First-principles data

| compound | symmetry | functional | result |
|---|---|---|---|
| potassium strontium cerium fluoride K2SrCeF8 | I-4m2 | r2SCAN with spin–orbit coupling | spin-orbit-induced spin splitting in the valence band 0.00 meV; SOC-induced conduction-band spin splitting 0.00 meV |
| BaFO4Ru | P-1 | DFT-r2SCAN | Weiss temperature -9.7 K |